Calculations on MgZrAl2 [P4/mmm, #123] with DFT-r2SCAN yield a unit cell volume of 73.28 Å³, a number of atoms in the cell of 4 and a volume per atom of 18.32 Å³.
With r2SCAN+SOC, we obtain for La6In2N [Fm-3m, #225] a unit-cell volume of 1093 Å³ and a number of formula units Z of 4.